DFT results

Crystal & Symmetry & Method & Result \\
\hline
TaPt7 & I4/mmm & PET-OMat-S (machine-learned potential) & cell volume V (Z = 2) 252.7 Å³ \\
Cu3 S3 Tb1 & R$\bar{3}$, rhombohedral & hybrid DFT (HSE06) & cell volume V (hexagonal axes, Z = 6) 752.2 Å³; volume per atom 17.91 Å³ \\
wurtzite MgO & P63mc & rigid-ion Morse (force field) & cell volume V (Z = 2) 48.24 Å³ \\
Ba10CaLa & I4/mmm & MACE-MPA-0 (machine-learned potential) & cell volume V (24 atoms) 1381 Å³; volume per atom 57.55 Å³ \\
Ag2 As1 Bi1 Cu4 Se8 & Amm2, orthorhombic & DFT (r2SCAN) & cell volume V 764.3 Å³; number of atoms in the cell 32 \\
PdSn3 & Cmce & DFT (r2SCAN) & cell volume V 734.7 Å³; number of atoms in the cell 32 \\
Cu1 La2 Pd1 & P4/mmm, tetragonal & PET-OMat-S (machine-learned potential) & cell volume V (Z = 1) 98.75 Å³ \\
Ge3 Sn1 & R3m, rhombohedral & r2SCAN+D3(BJ) & cell volume V (hexagonal axes) 306.7 Å³; number of formula units Z 3; volume per atom 25.56 Å³ \\